Calculated properties

compound	symmetry	method	remark	bulk elastic modulus [GPa]
Mn₂FeSi	F-43m	PBEsol	not the ground state; doubtful	256